{"compound": "Th₂CoNi intermetallic", "space_group": "P2₁/m", "method": "r²SCAN", "number of electrons in occupied 3d states per Ni atom": 8.8, "Ni 3d-band center vs. EF (occupied states) [eV]": -2.37}
{"compound": "calcium manganese oxide (CaMnO₃)", "space_group": "Cmcm", "method": "r²SCAN+U", "number of electrons in occupied 3d states per Mn atom": 4.8, "occupied Mn 3d band centre relative to the VBM [eV]": -4.18, "number of electrons in occupied 2p states per O atom": 5.1, "occupied O 2p band centre relative to the VBM [eV]": -2.75}
{"compound": "hafnium tin antimonide (Hf₆SnSb₂)", "space_group": "P-62m", "method": "r²SCAN", "number of electrons in occupied 5s states per Sb atom": 1.4, "Sb 5s-band center vs. EF (occupied states) [eV]": -10.92, "number of electrons in occupied 5p states per Sb atom": 3.6, "Sb 5p-band center vs. EF (occupied states) [eV]": -4.31}
{"compound": "TiTaMnRu intermetallic", "space_group": "P4mm", "method": "r²SCAN", "number of electrons in occupied 4d states per Ru atom": 7.3, "Ru 4d-band center vs. EF (occupied states) [eV]": -3.21}
{"compound": "barium iron cadmium hydride (BaFeCd₂H₈)", "space_group": "P-3m1", "method": "r²SCAN", "number of electrons in occupied 1s states per H atom": 1.4, "occupied H 1s band centre relative to the VBM [eV]": -3.48}
{"compound": "LaBi2Cu2O4Se2", "space_group": "I4/mmm", "method": "r²SCAN+rVV10", "number of electrons in occupied 4p states per Se atom": 4.8, "Se 4p-band center vs. EF (occupied states) [eV]": -3.17}
{"compound": "Ca₂Ag₃AuAl₄ intermetallic", "space_group": "P-4m2", "method": "r²SCAN", "number of electrons in occupied 4d states per Ag atom": 9.8, "Ag 4d-band center vs. EF (occupied states) [eV]": -5.67, "number of electrons in occupied 5d states per Au atom": 9.6, "Au 5d-band center vs. EF (occupied states) [eV]": -5.36, "number of electrons in occupied 3p states per Al atom": 2.6, "Al 3p-band center vs. EF (occupied states) [eV]": -2.71}
{"compound": "Ra₂VSi₂O₈", "space_group": "P4bm", "method": "r²SCAN+U", "number of electrons in occupied 3d states per V atom": 3.0, "occupied V 3d band centre relative to the VBM [eV]": -3.53, "number of electrons in occupied 3p states per Si atom": 0.9, "occupied Si 3p band centre relative to the VBM [eV]": -5.39, "number of electrons in occupied 2p states per O atom": 5.2, "occupied O 2p band centre relative to the VBM [eV]": -3.78}
{"compound": "NaNb₂O₄(AsO₄)", "space_group": "P2₁/c", "method": "r²SCAN", "number of electrons in occupied 4d states per Nb atom": 2.5, "occupied Nb 4d band centre relative to the VBM [eV]": -3.42, "number of electrons in occupied 4s states per As atom": 0.5, "occupied As 4s band centre relative to the VBM [eV]": -8.57, "number of electrons in occupied 4p states per As atom": 1.1, "occupied As 4p band centre relative to the VBM [eV]": -4.87}
{"compound": "NaCoHP2O7", "space_group": "P1", "method": "r²SCAN+U", "number of electrons in occupied 3d states per Co atom": 7.2, "occupied Co 3d band centre relative to the VBM [eV]": -2.16, "number of electrons in occupied 1s states per H atom": 0.4, "occupied H 1s band centre relative to the VBM [eV]": -8.48, "number of electrons in occupied 3p states per P atom": 1.1, "occupied P 3p band centre relative to the VBM [eV]": -6.10}
{"compound": "CaPd₄ZnGa₂ intermetallic", "space_group": "R-3m", "method": "r²SCAN", "number of electrons in occupied 4d states per Pd atom": 9.4, "Pd 4d-band center vs. EF (occupied states) [eV]": -3.32, "number of electrons in occupied 3d states per Zn atom": 10, "Zn 3d-band center vs. EF (occupied states) [eV]": -7.55, "number of electrons in occupied 4s states per Ga atom": 1.3, "Ga 4s-band center vs. EF (occupied states) [eV]": -6.86}
{"compound": "ordered ZrFeIrGa₀.₅Al₀.₅", "space_group": "P-4m2", "method": "r²SCAN", "number of electrons in occupied 4d states per Zr atom": 3.2, "Zr 4d-band center vs. EF (occupied states) [eV]": -2.86, "number of electrons in occupied 3d states per Fe atom": 6.8, "Fe 3d-band center vs. EF (occupied states) [eV]": -2.24, "number of electrons in occupied 5d states per Ir atom": 8.0, "Ir 5d-band center vs. EF (occupied states) [eV]": -3.17}
{"compound": "Sr₂CaTeO₆", "space_group": "R-3", "method": "r²SCAN", "number of electrons in occupied 5s states per Te atom": 0.6, "occupied Te 5s band centre relative to the VBM [eV]": -8.52, "number of electrons in occupied 5p states per Te atom": 1.2, "occupied Te 5p band centre relative to the VBM [eV]": -4.65, "number of electrons in occupied 2p states per O atom": 5.2, "occupied O 2p band centre relative to the VBM [eV]": -1.71}
{"compound": "NiPdVSe4", "space_group": "Imma", "method": "r²SCAN", "number of electrons in occupied 3d states per Ni atom": 8.6, "Ni 3d-band center vs. EF (occupied states) [eV]": -2.43, "number of electrons in occupied 4d states per Pd atom": 9.1, "Pd 4d-band center vs. EF (occupied states) [eV]": -2.73, "number of electrons in occupied 3d states per V atom": 3.7, "V 3d-band center vs. EF (occupied states) [eV]": -1.86}
{"compound": "CaNi2(PO4)2", "space_group": "C2/c", "method": "r²SCAN+U", "number of electrons in occupied 3d states per Ni atom": 8.2, "occupied Ni 3d band centre relative to the VBM [eV]": -2.76, "number of electrons in occupied 3p states per P atom": 1.0, "occupied P 3p band centre relative to the VBM [eV]": -5.32, "number of electrons in occupied 2p states per O atom": 5.1, "occupied O 2p band centre relative to the VBM [eV]": -3.13}
{"compound": "Ba₂RhBi₆ intermetallic", "space_group": "P-3m1", "method": "r²SCAN+rVV10", "number of electrons in occupied 6p states per Bi atom": 3.5, "Bi 6p-band center vs. EF (occupied states) [eV]": -2.70}
{"compound": "potassium lithium plutonium sulfide (K₂Li₂PuS₄)", "space_group": "C2/m", "method": "r²SCAN", "number of electrons in occupied 3p states per K atom": 6.0, "occupied K 3p band centre relative to the VBM [eV]": -13.23, "number of electrons in occupied 6d states per Pu atom": 2.4, "number of electrons in occupied 5f states per Pu atom": 5.0, "occupied Pu 5f band centre relative to the VBM [eV]": -1.10, "number of electrons in occupied 3p states per S atom": 4.9}
{"compound": "barium silver gold silicide (Ba₂AgAu₄Si₃)", "space_group": "P-4m2", "method": "r²SCAN", "number of electrons in occupied 3p states per Si atom": 3.3, "Si 3p-band center vs. EF (occupied states) [eV]": -2.98}
{"compound": "Sc₅ZrPt₄ intermetallic", "space_group": "P4/mmm", "method": "r²SCAN", "number of electrons in occupied 3d states per Sc atom": 1.8, "Sc 3d-band center vs. EF (occupied states) [eV]": -2.61, "number of electrons in occupied 4d states per Zr atom": 3.3, "Zr 4d-band center vs. EF (occupied states) [eV]": -0.96, "number of electrons in occupied 5d states per Pt atom": 9.0, "Pt 5d-band center vs. EF (occupied states) [eV]": -3.82}
{"compound": "thorium ruthenium antimonide (ThRu₄Sb₁₂)", "space_group": "Im-3", "method": "r²SCAN", "number of electrons in occupied 5s states per Sb atom": 1.6, "occupied Sb 5s band centre relative to the VBM [eV]": -9.48, "number of electrons in occupied 5p states per Sb atom": 3.2, "occupied Sb 5p band centre relative to the VBM [eV]": -3.21}
{"compound": "La₈GeSb₃Te₄", "space_group": "R-3m", "method": "r²SCAN+rVV10", "number of electrons in occupied 5d states per La atom": 2.0, "number of electrons in occupied 4f states per La atom": 0.2, "La 4f-band center vs. EF (occupied states) [eV]": -2.00, "number of electrons in occupied 4s states per Ge atom": 1.4, "Ge 4s-band center vs. EF (occupied states) [eV]": -7.72, "number of electrons in occupied 4p states per Ge atom": 3.1}
{"compound": "Y2ZnIn2", "space_group": "C2/m", "method": "r²SCAN", "number of electrons in occupied 5p states per In atom": 2.7, "In 5p-band center vs. EF (occupied states) [eV]": -2.13}
{"compound": "Hf4MnCuP2", "space_group": "Pm", "method": "r²SCAN", "number of electrons in occupied 5d states per Hf atom": 3.2, "Hf 5d-band center vs. EF (occupied states) [eV]": -2.31, "number of electrons in occupied 3d states per Mn atom": 5.7, "Mn 3d-band center vs. EF (occupied states) [eV]": -2.43, "number of electrons in occupied 3d states per Cu atom": 9.6, "Cu 3d-band center vs. EF (occupied states) [eV]": -3.97}
{"compound": "Ti₂CAs", "space_group": "R3m", "method": "r²SCAN", "number of electrons in occupied 4p states per As atom": 3.7, "As 4p-band center vs. EF (occupied states) [eV]": -3.49}